First-principles data

Task: estimate the r²SCAN result for Al7Fe5Y (Imm2, orthorhombic).
Answer: total magnetic moment 10.54 μB per formula unit